First-principles data

r2SCAN+U gives Co3SbP4O16 [Pm] a bulk modulus B0 of 57 GPa.
revPBE+D3 predicts that Fe5Y3O12 garnet has an a-axis lattice constant of 12.365 Å. When it is measured, a = 12.376 Å (garnet, 0 K).